Calculated properties

formula	space group	case	functional	remark	result
AlAs(100) (F-43m)/SrSnO3(010) (Pnma) heterointerface, lattice match 2	-	-	r²SCAN+rVV10 with HSE06 band edges	-	valence band discontinuity ΔEv (positive if higher in AlAs) 2.92 eV; conduction band discontinuity ΔEc (positive if higher in AlAs) 1.33 eV
CsKFe2S4	C2	-	HSE06 hybrid DFT	-	calculated Eg^dir 2.67 eV
Ir5GaAl4	P4/mmm	-	DFT-LDA	doubtful: it includes the strain energy of another functional's geometry	E_form -0.85 eV atom⁻¹
tetragonal Zr3Pd5	P4/mmm, no. 123	-	r2SCAN meta-GGA	-	G-modulus 51.5 GPa; E 139 GPa; Poisson's ratio 0.35; D_calc 9.53 g/cm³; bulk modulus 159 GPa; universal elastic anisotropy index 0.89
rhombohedral Y2SnSe	R-3m, no. 166	-	r²SCAN+rVV10	-	V/N 27.0 Å³/atom
hexagonal YMg3Ag2	P6/mmm, no. 191	-	r2SCAN meta-GGA	-	real dielectric function ε1(633 nm) -7.1; imaginary relative permittivity (2nk) at 633 nm 13
ZnWN2	R3m	-	HSE06 with spin-orbit coupling where it matters, at 300 K	-	electron density-of-states effective mass (HSE06) 1.03 m_0
triclinic ordered CsInAs0.75P0.25	P1, no. 1	-	MACE-MPA-0 (machine-learned potential)	-	E_form -0.41 eV atom⁻¹
Ca3In2Ge3	Cmcm	-	r2SCAN meta-GGA	-	avg. Bader vol. (Ca) 15.5 Å^3; avg. Bader vol. (In) 27.1 Å^3; avg. Bader vol. (Ge) 32.5 Å^3
Ra2La2Fe4O11	Cmmm	-	HSE06 hybrid DFT	-	calculated Eg^dir 3.61 eV; calculated fundamental gap including spin–orbit effects 3.31 eV
AlxGa1−xAs (x = 0.5625)/HgxZn1−xS (x = 0.5) heterojunction on a (110) Al0.5625Ga0.4375As substrate	-	-	HSE06 + spin-orbit coupling	this method failed a lab check: barrier for electrons	conduction band discontinuity ΔEc (positive if higher in Hg0.5Zn0.5S) -1.170 eV
rutile (TiO2)	-	point defect Ni_Ti	HSE06 hybrid DFT	further charges may be stable	acceptor ionization energy (1-/0) 0.45 eV; charge-state transition level (1-/0) under the CBM 2.95 eV; charge-state transition level (2-/1-) referenced to the VBM 0.79 eV; charge-state transition level (2-/1-) under the CBM 2.61 eV
orthorhombic W2CoAg	Pmm2, no. 25	at 4 gigapascals	r2SCAN meta-GGA	-	DOS near EF (about ±0.2 eV) 0.759 states/eV per atom; mean carrier speed at the Fermi energy 3.437 10⁵ m/s
rhombohedral InF3	R-3c, no. 167	-	DFT (PBEsol)	-	elastic stiffness c44 36.03 GPa; highest phonon frequency at q = 0 for the cell used in the calculation 585.0 cm⁻¹; vL (polycrystal) 3.051 km/s; transverse sound velocity vt of the polycrystalline aggregate 2.089 km/s; Debye temperature from elastic wave velocities 273.3 K
monoclinic Ca2RhSb2	C2/m, no. 12	-	r²SCAN+rVV10	-	Ca-3d N(EF) per eV per Ca atom 0.29; Rh-4d N(EF) per eV per Rh atom 0.68; Sb-5s N(EF) per eV per Sb atom 0.025; Sb-5p N(EF) per eV per Sb atom 0.36
ZnTa2O6	P42/mnm	O vacancy, site 4f at 0.31 0.31 0	r²SCAN with HSE06 band edges	further charges may be stable	emission FWHM at room temperature for hole capture in charge state 0 0.72 eV